Computed values

We ran LDA on Pt5S5Se3Te2 (P3m1) and found that its N(E) within ~0.4 eV of E_F is 0.284 states/eV per atom.

We ran r²SCAN+rVV10 on orthorhombic cesium gadolinium mercury selenide CsGdHgSe3 (Cmcm) (at 300 K) and found that its median phonon group velocity (heat-carrying modes, κ_max direction) is 1.2 km/s and its median phonon lifetime (heat-carrying modes, κ_max direction) is 8.6 ps.

We ran r²SCAN+SOC on Ta3NbFe8 (R3m) and found that its spin-only saturation magnetization μ₀M_s is 1.22 T.

When orthorhombic cobalt titanium oxide CoTi2O5 (Cmcm) is calculated with r²SCAN+U with independent particles and r²SCAN+U's gap, at 589 nm, the double refraction at 589 nm (if that is longer than the direct-gap wavelength) is 0.157 and the n at 589 nm (for ħω < direct E_g) is 2.46.

When orthorhombic zirconium antimonide ZrSb (Cmcm) is calculated with r2SCAN, the volumetric mass density is 7.44 g/cm3.

When rock-salt TiO (100) is calculated with PBEsol, the E_vac − E_F is 2.0 eV. Measurements on TiO (phase not stated) find a work function of 4.7 eV (photoemission spectroscopy).

We ran r2SCAN on tetragonal HgMnS4C4N4 (I-4) and found that its magnetic moment per atom is 0.0 μB/atom.

We ran HSE06 on monoclinic GaInO3 and found that its calculated smallest direct band-gap energy E_g,dir is 3.49 eV. Experimentally, it has a band gap of 3.3 eV (β-Ga2O3 type, approximate).